Simulation summary

We ran r2SCAN on Ca4Au5Si3 (space group Cm) and found that its energy above hull (E<sub>hull</sub>) is 0.0 meV/atom, its cohesive energy E<sub>c</sub> is 4.05 eV/atom, its electronic DOS g(E<sub>F</sub>) is 0.37 per eV per atom, its γ<sub>band</sub> is 10.6 mJ/(mol K²), its calculated density is 8.25 g cm⁻³ and its formation energy with SOC is -0.778 eV/atom. We ran r2SCAN on AuOSbSc<sub>4</sub> (space group Cmcm) and found that its energy above hull (E<sub>hull</sub>) is 71 meV/atom, its cohesive energy E<sub>c</sub> is 5.09 eV/atom, its electronic DOS g(E<sub>F</sub>) is 0.35 per eV per atom, its γ<sub>band</sub> is 5.74 mJ/(mol K²), its calculated density is 6.32 g cm⁻³ and its formation energy with SOC is -1.542 eV/atom. We ran r2SCAN on InSr<sub>2</sub>Zn<sub>3</sub> (space group Cm) and found that its energy above hull (E<sub>hull</sub>) is 16 meV/atom, its cohesive energy E<sub>c</sub> is 2.07 eV/atom, its electronic DOS g(E<sub>F</sub>) is 0.45 per eV per atom, its γ<sub>band</sub> is 6.42 mJ/(mol K²) and its calculated density is 5.33 g cm⁻³. We ran r2SCAN on Ti3VFe4 (space group P4/mmm) and found that its energy above hull (E<sub>hull</sub>) is 20 meV/atom, its cohesive energy E<sub>c</sub> is 4.86 eV/atom, its electronic DOS g(E<sub>F</sub>) is 0.55 per eV per atom, its γ<sub>band</sub> is 10.48 mJ/(mol K²) and its calculated density is 6.52 g cm⁻³. When TiNi2ZnAl4 (space group I4/mmm) is calculated with r2SCAN, the energy above hull (E<sub>hull</sub>) is 31 meV/atom, the cohesive energy E<sub>c</sub> is 4.26 eV/atom, the electronic DOS g(E<sub>F</sub>) is 0.49 per eV per atom, the γ<sub>band</sub> is 9.20 mJ/(mol K²) and the calculated density is 5.20 g cm⁻³. When AgTe<sub>3</sub> (space group Im-3m) is calculated with r2SCAN+rVV10, the energy above hull (E<sub>hull</sub>) is 11 meV/atom, the cohesive energy E<sub>c</sub> is 2.69 eV/atom, the electronic DOS g(E<sub>F</sub>) is 0.61 per eV per atom, the γ<sub>band</sub> is 5.76 mJ/(mol K²), the calculated density is 7.27 g cm⁻³ and the formation energy with SOC is -0.017 eV/atom. We ran r2SCAN on Ta3Nb4Sn (space group P4/mmm) and found that its energy above hull (E<sub>hull</sub>) is 93 meV/atom, its cohesive energy E<sub>c</sub> is 6.65 eV/atom, its electronic DOS g(E<sub>F</sub>) is 0.93 per eV per atom, its γ<sub>band</sub> is 17.60 mJ/(mol K²), its calculated density is 11.62 g cm⁻³ and its formation energy with SOC is -0.046 eV/atom. We ran r2SCAN on RhTa<sub>3</sub>Ti<sub>2</sub> (space group C2/m) and found that its energy above hull (E<sub>hull</sub>) is 91 meV/atom, its cohesive energy E<sub>c</sub> is 6.69 eV/atom, its electronic DOS g(E<sub>F</sub>) is 0.94 per eV per atom, its γ<sub>band</sub> is 13.32 mJ/(mol K²), its calculated density is 12.28 g cm⁻³ and its formation energy with SOC is -0.252 eV/atom. When Mo<sub>2</sub>Nb<sub>6</sub>Ti (space group C2/m) is calculated with r2SCAN, the energy above hull (E<sub>hull</sub>) is 12 meV/atom, the cohesive energy E<sub>c</sub> is 6.11 eV/atom, the electronic DOS g(E<sub>F</sub>) is 1.13 per eV per atom, the γ<sub>band</sub> is 24.03 mJ/(mol K²) and the calculated density is 8.50 g cm⁻³. When C<sub>5</sub>Hf<sub>4</sub>Zr (space group I4/m) is calculated with r2SCAN, the energy above hull (E<sub>hull</sub>) is 3 meV/atom, the cohesive energy E<sub>c</sub> is 7.99 eV/atom, the electronic DOS g(E<sub>F</sub>) is 0.12 per eV per atom, the γ<sub>band</sub> is 2.8 mJ/(mol K²), the calculated density is 11.4 g cm⁻³ and the formation energy with SOC is -1.067 eV/atom. When Ba<sub>5</sub>Ga<sub>5</sub>Pb (space group P-6m2) is calculated with r2SCAN, the energy above hull (E<sub>hull</sub>) is 9 meV/atom, the cohesive energy E<sub>c</sub> is 3.07 eV/atom, the electronic DOS g(E<sub>F</sub>) is 0.35 per eV per atom, the γ<sub>band</sub> is 9.0 mJ/(mol K²), the calculated density is 5.98 g cm⁻³ and the formation energy with SOC is -0.604 eV/atom. When Ge<sub>3</sub>SeTe<sub>4</sub>Y<sub>8</sub> (space group R-3m) is calculated with r2SCAN+rVV10, the energy above hull (E<sub>hull</sub>) is 0.0 meV/atom, the cohesive energy E<sub>c</sub> is 5.30 eV/atom, the electronic DOS g(E<sub>F</sub>) is 0.26 per eV per atom, the γ<sub>band</sub> is 9.8 mJ/(mol K²), the calculated density is 5.82 g cm⁻³ and the formation energy with SOC is -1.565 eV/atom. When YMgGaSn (space group Pmmm) is calculated with r2SCAN, the energy above hull (E<sub>hull</sub>) is 94 meV/atom, the cohesive energy E<sub>c</sub> is 3.49 eV/atom, the electronic DOS g(E<sub>F</sub>) is 0.38 per eV per atom, the γ<sub>band</sub> is 3.60 mJ/(mol K²), the calculated density is 5.59 g cm⁻³ and the formation energy with SOC is -0.511 eV/atom. When Ca<sub>2</sub>Ga<sub>3</sub>GeNi<sub>4</sub> (space group P-4m2) is calculated with r2SCAN, the energy above hull (E<sub>hull</sub>) is 59 meV/atom, the cohesive energy E<sub>c</sub> is 3.97 eV/atom, the electronic DOS g(E<sub>F</sub>) is 0.57 per eV per atom, the γ<sub>band</sub> is 13.4 mJ/(mol K²) and the calculated density is 6.06 g cm⁻³. We ran r2SCAN on P<sub>4</sub>Ru<sub>5</sub>Ti<sub>3</sub> (space group Pm) and found that its energy above hull (E<sub>hull</sub>) is 0.0 meV/atom, its cohesive energy E<sub>c</sub> is 5.90 eV/atom, its electronic DOS g(E<sub>F</sub>) is 0.52 per eV per atom, its γ<sub>band</sub> is 14.6 mJ/(mol K²) and its calculated density is 7.93 g cm⁻³. We ran r2SCAN+rVV10 on AuBaBi (space group P6<sub>3</sub>/mmc) and found that its energy above hull (E<sub>hull</sub>) is 0.0 meV/atom, its cohesive energy E<sub>c</sub> is 3.78 eV/atom, its electronic DOS g(E<sub>F</sub>) is 0.04 per eV per atom, its γ<sub>band</sub> is 0.27 mJ/(mol K²), its calculated density is 9.33 g cm⁻³ and its formation energy with SOC is -0.899 eV/atom. We ran r2SCAN on PSeY (space group P2<sub>1</sub>/m) and found that its energy above hull (E<sub>hull</sub>) is 29 meV/atom, its cohesive energy E<sub>c</sub> is 4.97 eV/atom, its electronic DOS g(E<sub>F</sub>) is 0.03 per eV per atom, its γ<sub>band</sub> is 0.18 mJ/(mol K²) and its calculated density is 5.16 g cm⁻³. We ran r2SCAN on BaGa<sub>4</sub>La (space group Immm) and found that its energy above hull (E<sub>hull</sub>) is 47 meV/atom, its cohesive energy E<sub>c</sub> is 3.54 eV/atom, its electronic DOS g(E<sub>F</sub>) is 0.51 per eV per atom, its γ<sub>band</sub> is 7.26 mJ/(mol K²) and its calculated density is 5.87 g cm⁻³. When P<sub>2</sub>Ru<sub>4</sub>Y (space group P4<sub>2</sub>/mnm) is calculated with r2SCAN, the energy above hull (E<sub>hull</sub>) is 79 meV/atom, the cohesive energy E<sub>c</sub> is 5.92 eV/atom, the electronic DOS g(E<sub>F</sub>) is 0.76 per eV per atom, the γ<sub>band</sub> is 12.53 mJ/(mol K²) and the calculated density is 8.85 g cm⁻³. When Ir<sub>2</sub>K<sub>3</sub>NaO<sub>9</sub> (space group P6<sub>3</sub>/mmc) is calculated with r2SCAN, the energy above hull (E<sub>hull</sub>) is 0.0 meV/atom, the cohesive energy E<sub>c</sub> is 4.12 eV/atom, the electronic DOS g(E<sub>F</sub>) is 0.50 per eV per atom, the γ<sub>band</sub> is 17.8 mJ/(mol K²), the calculated density is 5.02 g cm⁻³ and the formation energy with SOC is -1.233 eV/atom. We ran r2SCAN on Hf<sub>3</sub>Rh<sub>2</sub>Ti (space group P4/mmm) and found that its energy above hull (E<sub>hull</sub>) is 25 meV/atom, its cohesive energy E<sub>c</sub> is 6.40 eV/atom, its electronic DOS g(E<sub>F</sub>) is 0.59 per eV per atom, its γ<sub>band</sub> is 8.34 mJ/(mol K²), its calculated density is 12.12 g cm⁻³ and its formation energy with SOC is -0.630 eV/atom. We ran r2SCAN on Ga<sub>5</sub>HfMn (space group P4/mmm) and found that its energy above hull (E<sub>hull</sub>) is 37 meV/atom, its cohesive energy E<sub>c</sub> is 3.67 eV/atom, its electronic DOS g(E<sub>F</sub>) is 0.27 per eV per atom, its γ<sub>band</sub> is 4.41 mJ/(mol K²), its calculated density is 8.39 g cm⁻³ and its formation energy with SOC is -0.275 eV/atom. When YMgZn2 (space group Fm-3m) is calculated with r2SCAN, the energy above hull (E<sub>hull</sub>) is 0.0 meV/atom, the cohesive energy E<sub>c</sub> is 2.55 eV/atom, the electronic DOS g(E<sub>F</sub>) is 0.31 per eV per atom, the γ<sub>band</sub> is 2.96 mJ/(mol K²) and the calculated density is 5.18 g cm⁻³. When Ga<sub>5</sub>Sn (space group Cmmm) is calculated with r2SCAN, the energy above hull (E<sub>hull</sub>) is 171 meV/atom, the cohesive energy E<sub>c</sub> is 2.74 eV/atom, the electronic DOS g(E<sub>F</sub>) is 0.35 per eV per atom, the γ<sub>band</sub> is 4.98 mJ/(mol K²), the calculated density is 6.56 g cm⁻³ and the formation energy with SOC is 0.172 eV/atom. We ran r2SCAN on Co<sub>12</sub>P<sub>7</sub>Ti<sub>2</sub> (space group P-6) and found that its energy above hull (E<sub>hull</sub>) is 0.0 meV/atom, its cohesive energy E<sub>c</sub> is 4.93 eV/atom, its electronic DOS g(E<sub>F</sub>) is 0.40 per eV per atom, its γ<sub>band</sub> is 19.7 mJ/(mol K²) and its calculated density is 7.29 g cm⁻³. We ran r2SCAN on CuGa<sub>2</sub>Zr<sub>2</sub> (space group C2/m) and found that its energy above hull (E<sub>hull</sub>) is 6 meV/atom, its cohesive energy E<sub>c</sub> is 4.78 eV/atom, its electronic DOS g(E<sub>F</sub>) is 0.40 per eV per atom, its γ<sub>band</sub> is 4.75 mJ/(mol K²) and its calculated density is 7.32 g cm⁻³. We ran r2SCAN on NiPd<sub>2</sub>Sc<sub>3</sub> (space group P-3m1) and found that its energy above hull (E<sub>hull</sub>) is 14 meV/atom, its cohesive energy E<sub>c</sub> is 4.90 eV/atom, its electronic DOS g(E<sub>F</sub>) is 0.62 per eV per atom, its γ<sub>band</sub> is 8.76 mJ/(mol K²) and its calculated density is 6.55 g cm⁻³. When MgSnSr (space group Pnma) is calculated with r2SCAN, the energy above hull (E<sub>hull</sub>) is 0.0 meV/atom, the cohesive energy E<sub>c</sub> is 2.92 eV/atom, the electronic DOS g(E<sub>F</sub>) is 0.018 per eV per atom, the γ<sub>band</sub> is 0.12 mJ/(mol K²), the calculated density is 4.31 g cm⁻³ and the formation energy with SOC is -0.669 eV/atom. When Ir<sub>2</sub>Ni<sub>6</sub>V (space group C2/m) is calculated with r2SCAN, the energy above hull (E<sub>hull</sub>) is 59 meV/atom, the cohesive energy E<sub>c</sub> is 5.34 eV/atom, the electronic DOS g(E<sub>F</sub>) is 0.86 per eV per atom, the γ<sub>band</sub> is 18.18 mJ/(mol K²), the calculated density is 12.46 g cm⁻³ and the formation energy with SOC is -0.141 eV/atom. When Sr2LaRh9 (space group R-3m) is calculated with r2SCAN, the energy above hull (E<sub>hull</sub>) is 18 meV/atom, the cohesive energy E<sub>c</sub> is 5.01 eV/atom, the electronic DOS g(E<sub>F</sub>) is 0.86 per eV per atom, the γ<sub>band</sub> is 24.4 mJ/(mol K²) and the calculated density is 9.43 g cm⁻³. When AsP<sub>2</sub>Sc<sub>4</sub>Se (space group P2/m) is calculated with r2SCAN, the energy above hull (E<sub>hull</sub>) is 5 meV/atom, the cohesive energy E<sub>c</sub> is 5.30 eV/atom, the electronic DOS g(E<sub>F</sub>) is 0.23 per eV per atom, the γ<sub>band</sub> is 4.40 mJ/(mol K²) and the calculated density is 4.20 g cm⁻³. We ran r2SCAN on AgSrZn<sub>2</sub> (space group Pmn2<sub>1</sub>) and found that its energy above hull (E<sub>hull</sub>) is 54 meV/atom, its cohesive energy E<sub>c</sub> is 2.12 eV/atom, its electronic DOS g(E<sub>F</sub>) is 0.43 per eV per atom, its γ<sub>band</sub> is 4.08 mJ/(mol K²) and its calculated density is 5.88 g cm⁻³.